monoclinic TlBiC2O6 in C2/c / r2SCAN meta-GGA / occupation n_6p per Bi atom: 1.2 / Bi 6p-band center vs. VBM (occupied states): -4.69 eV / occupation n_2p per C atom: 1.4 / C 2p-band center vs. VBM (occupied states): -6.03 eV / occupation n_2p per O atom: 4.7 / O 2p-band center vs. VBM (occupied states): -3.28 eV
tetragonal Ir4LaGe6 in I-42m / r2SCAN meta-GGA / occupation n_5d per La atom: 2.1 / occupied La 5d band center relative to the Fermi level: -3.94 eV / occupation n_4f per La atom: 0.2 / occupied La 4f band center relative to the Fermi level: -2.56 eV / occupation n_5d per Ir atom: 8.0 / occupied Ir 5d band center relative to the Fermi level: -3.97 eV
triclinic CsI7Br12 in P-1 / r2SCAN+rVV10 / occupation n_5p per Cs atom: 6.0 / Cs 5p-band center vs. VBM (occupied states): -7.39 eV / occupation n_5p per I atom: 4.6 / I 5p-band center vs. VBM (occupied states): -2.40 eV / occupation n_4p per Br atom: 5.2 / Br 4p-band center vs. VBM (occupied states): -2.11 eV
orthorhombic Sn4Cu4La3 in Immm / r2SCAN meta-GGA / occupation n_5d per La atom: 2.3 / occupied La 5d band center relative to the Fermi level: -2.16 eV / occupation n_4f per La atom: 0.2 / occupied La 4f band center relative to the Fermi level: -1.52 eV / occupation n_3d per Cu atom: 9.7 / occupied Cu 3d band center relative to the Fermi level: -2.77 eV
TiMn6Sn6 in P6/mmm / r2SCAN meta-GGA / occupation n_3d per Ti atom: 3.0 / occupied Ti 3d band center relative to the Fermi level: -1.15 eV / occupation n_3d per Mn atom: 5.7 / occupied Mn 3d band center relative to the Fermi level: -2.69 eV / occupation n_5s per Sn atom: 1.5 / occupied Sn 5s band center relative to the Fermi level: -7.75 eV
cubic VNbF6 in Fm-3m / r2SCAN+U / occupation n_4d per Nb atom: 2.5 / Nb 4d-band center vs. VBM (occupied states): -5.50 eV / occupation n_3d per V atom: 3.3 / V 3d-band center vs. VBM (occupied states): -1.47 eV / occupation n_2p per F atom: 5.6 / F 2p-band center vs. VBM (occupied states): -7.04 eV
monoclinic CdHfP2O8 in C2/m / r2SCAN meta-GGA / occupation n_2p per O atom: 5.0 / O 2p-band center vs. VBM (occupied states): -3.00 eV
orthorhombic SrGeBi in Cmcm / r2SCAN+rVV10 / occupation n_6p per Bi atom: 3.5 / occupied Bi 6p band center relative to the Fermi level: -2.52 eV
LaMgAg2In2 in P-3m1 / r2SCAN meta-GGA / occupation n_5d per La atom: 2.2 / occupied La 5d band center relative to the Fermi level: -1.68 eV / occupation n_4f per La atom: 0.1 / occupied La 4f band center relative to the Fermi level: -1.22 eV / occupation n_4d per Ag atom: 9.8 / occupied Ag 4d band center relative to the Fermi level: -5.12 eV
monoclinic SnEuF7 in P2_1 / r2SCAN meta-GGA / occupation n_5d per Eu atom: 0.9 / Eu 5d-band center vs. VBM (occupied states): -3.24 eV / occupation n_4f per Eu atom: 6.1 / Eu 4f-band center vs. VBM (occupied states): -0.57 eV / occupation n_5s per Sn atom: 0.5 / Sn 5s-band center vs. VBM (occupied states): -6.67 eV
tetragonal GaMoTa in I4mm / r2SCAN meta-GGA / occupation n_4p per Ga atom: 2.3 / occupied Ga 4p band center relative to the Fermi level: -3.23 eV
monoclinic Fe2PbKBr8 in C2/m / r2SCAN+U+rVV10 / occupation n_3p per K atom: 6.0 / K 3p-band center vs. VBM (occupied states): -12.99 eV / occupation n_6s per Pb atom: 2.0 / Pb 6s-band center vs. VBM (occupied states): -7.14 eV / occupation n_6p per Pb atom: 1.4 / occupation n_3d per Fe atom: 6.1
monoclinic Tl2RbF8 in C2/m / r2SCAN meta-GGA / occupation n_2p per F atom: 5.5 / F 2p-band center vs. VBM (occupied states): -1.32 eV
tetragonal MgLaSb2 in P4/nmm / r2SCAN+rVV10 / occupation n_5d per La atom: 2.3 / occupation n_4f per La atom: 0.2 / occupied La 4f band center relative to the Fermi level: -1.96 eV / occupation n_5s per Sb atom: 1.6 / occupied Sb 5s band center relative to the Fermi level: -9.77 eV / occupation n_5p per Sb atom: 3.8
tetragonal Pd6TiMg in P4/mmm / r2SCAN meta-GGA / occupation n_3d per Ti atom: 2.7 / occupied Ti 3d band center relative to the Fermi level: -2.44 eV / occupation n_4d per Pd atom: 9.4 / occupied Pd 4d band center relative to the Fermi level: -2.79 eV
triclinic AsOF3 in P1 / r2SCAN+rVV10 / occupation n_2p per F atom: 5.5 / F 2p-band center vs. VBM (occupied states): -2.55 eV
orthorhombic InNaK2P2 in Ibam / r2SCAN+rVV10 / occupation n_3p per K atom: 6.0 / K 3p-band center vs. VBM (occupied states): -14.45 eV / occupation n_5s per In atom: 1.0 / In 5s-band center vs. VBM (occupied states): -5.61 eV / occupation n_5p per In atom: 1.9 / occupation n_3p per P atom: 4.4
monoclinic TiCaO3 in P2_1/c / r2SCAN meta-GGA / occupation n_3d per Ti atom: 2.0 / Ti 3d-band center vs. VBM (occupied states): -2.58 eV / occupation n_2p per O atom: 5.0 / O 2p-band center vs. VBM (occupied states): -1.75 eV
tetragonal AuRh2Pu in P4/mmm / r2SCAN meta-GGA / occupation n_6d per Pu atom: 2.8 / occupied Pu 6d band center relative to the Fermi level: -3.23 eV / occupation n_5f per Pu atom: 5.1 / occupied Pu 5f band center relative to the Fermi level: -1.54 eV / occupation n_4d per Rh atom: 8.3 / occupied Rh 4d band center relative to the Fermi level: -2.13 eV
Ti2AgC in P63/mmc / r2SCAN meta-GGA / occupation n_3d per Ti atom: 2.8 / occupied Ti 3d band center relative to the Fermi level: -2.25 eV / occupation n_4d per Ag atom: 9.8 / occupied Ag 4d band center relative to the Fermi level: -4.89 eV / occupation n_2p per C atom: 3.4 / occupied C 2p band center relative to the Fermi level: -3.57 eV
monoclinic RuMnSb6 in C2/m / r2SCAN+rVV10 / occupation n_5p per Sb atom: 3.3 / occupied Sb 5p band center relative to the Fermi level: -3.06 eV
tetragonal Ba2SbO4 in I4/mmm / r2SCAN meta-GGA / occupation n_2p per O atom: 5.1 / occupied O 2p band center relative to the Fermi level: -4.65 eV
Fe5Ni2 in I4/mmm / r2SCAN meta-GGA / occupation n_3d per Fe atom: 6.7 / occupied Fe 3d band center relative to the Fermi level: -2.62 eV / occupation n_3d per Ni atom: 8.8 / occupied Ni 3d band center relative to the Fermi level: -2.42 eV
orthorhombic CuAu2Si in Imm2 / r2SCAN meta-GGA / occupation n_5d per Au atom: 9.7 / occupied Au 5d band center relative to the Fermi level: -5.05 eV / occupation n_3d per Cu atom: 9.8 / occupied Cu 3d band center relative to the Fermi level: -3.02 eV / occupation n_3p per Si atom: 3.1 / occupied Si 3p band center relative to the Fermi level: -4.32 eV